DFT results

PBEsol, harmonic predicts that LuTcB₄ (space group Cmmm) has a ratio of the lowest phonon gap's upper edge to its lower (1 if there is no gap) by PBEsol of 1.08, a zero-point energy by PBEsol of 87.8 meV per atom and a vibrational entropy at 298 K by PBEsol of 87.6 J/(mol K). PBEsol, harmonic predicts that BaHoNi2O6 (space group R3) has a ratio of the lowest phonon gap's upper edge to its lower (1 if there is no gap) by PBEsol of 1.2, a zero-point energy by PBEsol of 54.6 meV per atom and a vibrational entropy at 298 K by PBEsol of 222 J/(mol K). PBEsol, harmonic predicts that Ru2ZrIn (space group Fm-3m) has a ratio of the lowest phonon gap's upper edge to its lower (1 if there is no gap) by PBEsol of 1, a zero-point energy by PBEsol of 29.5 meV per atom and a vibrational entropy at 298 K by PBEsol of 133.6 J/(mol K). PBEsol, harmonic gives KLi2BN2 (space group I4/mmm) a ratio of the lowest phonon gap's upper edge to its lower (1 if there is no gap) by PBEsol of 1.13, a zero-point energy by PBEsol of 80.9 meV per atom and a vibrational entropy at 298 K by PBEsol of 111.0 J/(mol K). PBEsol, harmonic gives rhombohedral praseodymium aluminate (PrAlO3) a ratio of the lowest phonon gap's upper edge to its lower (1 if there is no gap) by PBEsol of 1, a zero-point energy by PBEsol of 70.1 meV per atom and a vibrational entropy at 298 K by PBEsol of 89.0 J/(mol K). PBEsol, harmonic gives K₂PtO (space group P4/mmm) a ratio of the lowest phonon gap's upper edge to its lower (1 if there is no gap) by PBEsol of 1.25, a zero-point energy by PBEsol of 30.3 meV per atom, a vibrational entropy at 298 K by PBEsol of 167.6 J/(mol K) and a harmonic heat capacity at 298 K by PBEsol of 92.0 J/(mol K). PBEsol, harmonic gives RbBeAs (space group C2/m) a ratio of the lowest phonon gap's upper edge to its lower (1 if there is no gap) by PBEsol of 1.26, a zero-point energy by PBEsol of 40.7 meV per atom and a vibrational entropy at 298 K by PBEsol of 108.0 J/(mol K). PBEsol, harmonic predicts that LaPtSb (space group P6₃mc) (element: Sb) has a ratio of the lowest phonon gap's upper edge to its lower (1 if there is no gap) by PBEsol of 1.18, a zero-point energy by PBEsol of 19.5 meV per atom, a vibrational entropy at 298 K by PBEsol of 136.2 J/(mol K), a mean frequency of Sb's vibrations by PBEsol of 135 cm⁻¹, a mean force constant of Sb by PBEsol of 154 N/m and a root-mean-square displacement of Sb along one axis at 0 K by PBEsol of 0.0374 Å. PBEsol, harmonic predicts that La(CN₂)I (space group P2₁/m) has a ratio of the lowest phonon gap's upper edge to its lower (1 if there is no gap) by PBEsol of 1.54, a zero-point energy by PBEsol of 79.1 meV per atom, a vibrational entropy at 298 K by PBEsol of 137.5 J/(mol K) and a harmonic heat capacity at 298 K by PBEsol of 94.5 J/(mol K). PBEsol, harmonic predicts that La₂LuScO₆ (space group R3) has a ratio of the lowest phonon gap's upper edge to its lower (1 if there is no gap) by PBEsol of 1.06, a zero-point energy by PBEsol of 53.8 meV per atom and a vibrational entropy at 298 K by PBEsol of 237 J/(mol K). PBEsol, harmonic gives Tl₂Cu₂HfTe₄ (space group P4₂/mcm) (element: Tl) a ratio of the lowest phonon gap's upper edge to its lower (1 if there is no gap) by PBEsol of 1.08, a zero-point energy by PBEsol of 17.4 meV per atom, a vibrational entropy at 298 K by PBEsol of 460.8 J/(mol K), a mean frequency of Tl's vibrations by PBEsol of 33 cm⁻¹, a mean force constant of Tl by PBEsol of 15 N/m and a root-mean-square displacement of Tl along one axis at 0 K by PBEsol of 0.0533 Å. PBEsol, harmonic gives CaMgIn₆ (space group Fm3̄m) a ratio of the lowest phonon gap's upper edge to its lower (1 if there is no gap) by PBEsol of 1.11, a zero-point energy by PBEsol of 17.6 meV per atom and a vibrational entropy at 298 K by PBEsol of 384.0 J/(mol K).